FeIn (P4/mmm) | DFT-r2SCAN | unit cell volume 33.18 Å³ | number of formula units Z 1
Hf5Ti2B2 (Pmma) | DFT-r2SCAN | unit-cell volume (Z = 2) 310.7 Å³
ZrTi3Ge4Si4 (C222) | DFT-PBEsol | cell volume 365.6 Å³ | number of formula units Z 2 | volume per atom 15.23 Å³
Sc5CP2 (Pbam) | DFT-r2SCAN | cell volume V 273.4 Å³ | number of formula units Z 2
Pb2SeBr2 (R-3m) | r2SCAN+rVV10 | cell volume (hexagonal axes, Z = 3) 488.0 Å³ | volume per atom 32.53 Å³
T2-MgAl2C2 | PET-MAD-S 1.6+D3(BJ) (machine-learned potential) | volume of the conventional unit cell (Z = 1) 56.36 Å³
Cd16RuSi15N32 (P1) | DFT-r2SCAN | unit-cell volume 768.0 Å³ | number of atoms in the cell 64 | volume per atom 12.00 Å³
In2Si2O7 (C2/m) | DFT-r2SCAN | unit cell volume (22 atoms) 263.8 Å³
Zr2SnS6 (C2/m) | DFT (LDA) | cell volume (Z = 2) 382.1 Å³ | volume per atom 21.23 Å³
PtNi5Si3 (Amm2) | DFT-r2SCAN (remark: doubtful: it relaxed to a cell whose proportions differ from the given one's by over 8%) | volume of the unit cell (18 atoms) 211.6 Å³
Hf2Sb (I4/mmm) | DFT-r2SCAN | unit cell volume (6 atoms) 130.0 Å³
CuGeTe (Pmn21) | HISS+SOC | unit-cell volume (Z = 2) 127.9 Å³
MgHf2Nb (Pmm2) | PET-OMAD-S (machine-learned potential) | unit cell volume 80.78 Å³ | number of atoms in the cell 4
ordered In0.2Sc0.2Al0.6N (R3m) | DFT-r2SCAN | volume of the unit cell (hexagonal axes) 366.1 Å³ | number of atoms in the cell 30 | volume per atom 12.20 Å³
B2 AuMg (Pm-3m) | DFT-PBE | unit cell volume 36.04 Å³ | number of atoms in the cell 2
Ba2Zn3In4Sn (P-4m2) | DFT-r2SCAN | cell volume V 266.9 Å³ | number of formula units Z 1